First-principles data

r²SCAN with HSE06 band edges run on Cd2OSe (I-42d, #122), N_O finished: unpaired electron number in the q = 0 state = 1, unpaired electron number in the q = -1 state = 0.00
r²SCAN with HSE06 band edges run on niobium(V) oxide (P1, #1), Cl_O, Wyckoff position 1a (0.62, 0.4, 0.85) (remark: further charges may be stable) finished: unpaired electron number in the q = +1 state = 0.00, unpaired electron number in the q = 0 state = 1